| formula | symmetry | case | functional | remark | result | lab value |
|---|---|---|---|---|---|---|
| TaTi₂S₂Se₄ | Cm, monoclinic | fixed TaSn₂S₂Se₄ cell | PBEsol+DMFT | - | electronic heat capacity coefficient γ 38.160 mJ/(mol K²) | - |
| intermetallic ZrNi₄Sn | F4̄3m, cubic | - | PBEsol+DMFT | - | electronic heat capacity coefficient γ 21.774 mJ/(mol K²) | - |
| K3ZrIr2O9 | P63/mmc | - | r²SCAN | - | isochoric heat capacity (50 K) 57 J/(mol K); isochoric heat capacity (100 K) 146 J/(mol K); isochoric heat capacity (200 K) 250 J/(mol K); isochoric heat capacity (298 K) 302 J/(mol K); isochoric heat capacity (600 K) 352 J/(mol K); isochoric heat capacity (1000 K) 366 J/(mol K) | - |
| In₂(TeO₃)₃ | P6₃/m, hexagonal | - | r2SCAN, harmonic | - | ratio of the lowest phonon gap's upper edge to its lower (1 if there is no gap) by r2SCAN 1.18; zero-point energy by r2SCAN 62.3 meV per atom; vibrational entropy at 298 K by r2SCAN 339 J/(mol K) | - |
| intermetallic Rh₂GaSn | P4/mmm, tetragonal | - | r²SCAN | - | energy above hull 117 meV/atom; cohesive energy 4.74 eV/atom; states at Fermi level 0.35 per eV per atom; unenhanced Sommerfeld coefficient 3.28 mJ/(mol K²); density 10.72 g/cm³; formation energy with spin-orbit coupling -0.486 eV/atom | - |
| dicobalt boride (Co2B) | I4/mcm, tetragonal | - | r²SCAN | - | isochoric heat capacity (50 K) 5.4 J/(mol K); isochoric heat capacity (100 K) 24.0 J/(mol K); isochoric heat capacity (200 K) 49.5 J/(mol K); isochoric heat capacity (298 K) 60.9 J/(mol K); isochoric heat capacity (600 K) 70.8 J/(mol K); isochoric heat capacity (1000 K) 73.2 J/(mol K) | heat capacity = 58.98 J/(mol K) (298 K) |
| PtGa₂ with 3 of 14 Ga atoms replaced by Al | - | - | r²SCAN | - | volume change on forming from the elements -0.476 %; heat of formation -0.707 eV/atom; energy above competing phases 0.00092 eV/atom | - |
| intermetallic LiTm₃In₄ | Im3̄m, cubic | temperature: melting, phases: both | ab initio molecular dynamics (r2SCAN, at a learned potential's melting point) | - | heat of fusion by ab initio dynamics 136.0 kJ/mol; change of volume on melting 5.6 %; density of the melt at the calculated melting point, by ab initio dynamics 7.42 g/cm³; density of states at the Fermi level of the melt at the calculated melting point, by ab initio dynamics 0.63 per eV and atom; volume of the crystal at the calculated melting point, by ab initio dynamics 25.76 Å³ per atom | - |
| Hf6Zn6N | Fd-3m | - | r²SCAN | - | energy above hull 0.0 meV/atom; cohesive energy 4.54 eV/atom; states at Fermi level 0.80 per eV per atom; unenhanced Sommerfeld coefficient 24.6 mJ/(mol K²); density 11.64 g/cm³; formation energy with spin-orbit coupling -0.553 eV/atom | - |
| intermetallic ZrFe₄Pd | F4̄3m, cubic | - | r²SCAN | - | energy above hull 102 meV/atom; cohesive energy 4.90 eV/atom; states at Fermi level 0.87 per eV per atom; unenhanced Sommerfeld coefficient 12.30 mJ/(mol K²); density 8.40 g/cm³ | - |
| cesium manganese iodide (Cs₂MnI₆) | Fm3̄m, cubic | - | r2SCAN+U+rVV10 | - | energy above hull 72 meV/atom; states at Fermi level 0.55 per eV per atom; unenhanced Sommerfeld coefficient 11.61 mJ/(mol K²); density 4.95 g/cm³; formation energy with spin-orbit coupling -1.055 eV/atom | - |
| CuBeAlSi₂S₇ | P3₁, trigonal | - | r2SCAN, harmonic | - | ratio of the lowest phonon gap's upper edge to its lower (1 if there is no gap) by r2SCAN 1.02; zero-point energy by r2SCAN 55.4 meV per atom; vibrational entropy at 298 K by r2SCAN 280 J/(mol K) | - |
| ζ-dimanganese nitride (Mn2N) | Pbcn, orthorhombic | - | r²SCAN | - | specific heat at 300 K 0.527 J/(g K); electrons part of heat capacity 0.9 J/(mol K) | - |
| intermetallic Mn₅Rh₆In | Immm, orthorhombic | - | r²SCAN | - | energy above hull 6 meV/atom; cohesive energy 4.71 eV/atom; states at Fermi level 0.59 per eV per atom; unenhanced Sommerfeld coefficient 16.6 mJ/(mol K²); density 9.66 g/cm³ | - |
| amorphous Si35Al31B20P14 oxide | - | - | r2SCAN+rVV10 | a learned potential made the glass | vibrational entropy at 300 K 1.70 k_B per atom; zero-point energy 106 meV/atom | - |
| intermetallic Sc₃Rh₂In | P4/mmm, tetragonal | - | r²SCAN | - | energy above hull 20 meV/atom; cohesive energy 5.11 eV/atom; states at Fermi level 0.44 per eV per atom; unenhanced Sommerfeld coefficient 6.18 mJ/(mol K²); density 6.77 g/cm³ | - |
| intermetallic CoNi₅ | Amm2, orthorhombic | - | PBEsol+DMFT | - | electronic heat capacity coefficient γ 137.34 mJ/(mol K²) | - |
| intermetallic Sc₃TiZn₄ | P4/mmm, tetragonal | - | PBEsol+DMFT | - | electronic heat capacity coefficient γ 23.608 mJ/(mol K²) | - |
| intermetallic Ni₂RhCu₅ | Pbam, orthorhombic | - | r²SCAN | - | energy above hull 54 meV/atom; cohesive energy 4.22 eV/atom; states at Fermi level 0.67 per eV per atom; unenhanced Sommerfeld coefficient 12.72 mJ/(mol K²); density 9.71 g/cm³ | - |
| intermetallic CoRuAl₂ | Fm3̄m, cubic | - | r²SCAN | - | energy above hull 0.0 meV/atom; cohesive energy 5.19 eV/atom; states at Fermi level 0.28 per eV per atom; unenhanced Sommerfeld coefficient 2.64 mJ/(mol K²); density 7.17 g/cm³ | - |
| intermetallic Mg₂Co₃Ga | R3̄m, rhombohedral | biaxial ε∥ = -1%, (0001) plane | PBEsol+DMFT | - | electronic heat capacity coefficient γ 94.38 mJ/(mol K²) | - |
| bismuth palladium selenide (BiPd₂Se₃) | P3̄m1, trigonal | - | r²SCAN | - | energy above hull 59 meV/atom; cohesive energy 3.36 eV/atom; states at Fermi level 0.46 per eV per atom; unenhanced Sommerfeld coefficient 6.42 mJ/(mol K²); density 8.16 g/cm³; formation energy with spin-orbit coupling -0.335 eV/atom | - |
| sodium ozonide (NaO3) | Imm2, orthorhombic | - | r²SCAN | - | vibrational entropy (50 K) 10.0 J/(mol K); vibrational entropy (100 K) 33.2 J/(mol K); vibrational entropy (200 K) 73.6 J/(mol K); vibrational entropy (298 K) 102.8 J/(mol K); vibrational entropy (600 K) 162.0 J/(mol K); vibrational entropy (1000 K) 210.0 J/(mol K) | - |
| copper(II) selenide (CuSe) | F4̄3m, cubic | - | r²SCAN | - | energy above hull 15 meV/atom; cohesive energy 3.40 eV/atom; states at Fermi level 0.81 per eV per atom; unenhanced Sommerfeld coefficient 3.82 mJ/(mol K²); density 5.88 g/cm³ | CuSe (P63/mmc): cohesive energy = 603 kJ/mol (heats of formation), density = 6 g/cm³ |
| intermetallic YNiSn₃ | I4mm, tetragonal | - | r²SCAN | - | energy above hull 162 meV/atom; cohesive energy 4.03 eV/atom; states at Fermi level 0.39 per eV per atom; unenhanced Sommerfeld coefficient 4.65 mJ/(mol K²); density 7.17 g/cm³; formation energy with spin-orbit coupling -0.318 eV/atom | - |
| V3C2 | R-3c | (0001) surface, 4.6 Å film | PBEsol+DMFT | - | electronic heat capacity coefficient γ 10.345 mJ/(mol K²) | - |
| VSn2 | Fddd | - | PBEsol+DMFT | - | electronic heat capacity coefficient γ 7.446 mJ/(mol K²) | - |
| Y4RhCu3 | Pmm2 | - | r²SCAN | - | energy above hull 3 meV/atom; cohesive energy 4.61 eV/atom; states at Fermi level 0.61 per eV per atom; unenhanced Sommerfeld coefficient 11.60 mJ/(mol K²); density 6.28 g/cm³ | - |
| tin molybdenum selenide (SnMoSe₄) | Cm, monoclinic | - | PBEsol+DMFT | - | electronic heat capacity coefficient γ 6.924 mJ/(mol K²) | - |
| InNbS2 | P63/mmc | - | r²SCAN | - | energy above hull 0.0 meV/atom; cohesive energy 4.73 eV/atom; states at Fermi level 0.41 per eV per atom; unenhanced Sommerfeld coefficient 3.88 mJ/(mol K²); density 5.40 g/cm³ | - |
| ScPd4 | Imma | - | r²SCAN | - | energy above hull 66 meV/atom; cohesive energy 4.73 eV/atom; states at Fermi level 0.56 per eV per atom; unenhanced Sommerfeld coefficient 6.60 mJ/(mol K²); density 9.89 g/cm³ | - |
| intermetallic Zr₄Rh₃Ir | I4/mmm, tetragonal | - | r²SCAN | - | energy above hull 84 meV/atom; cohesive energy 6.60 eV/atom; states at Fermi level 0.83 per eV per atom; unenhanced Sommerfeld coefficient 15.68 mJ/(mol K²); density 10.13 g/cm³; formation energy with spin-orbit coupling -0.822 eV/atom | - |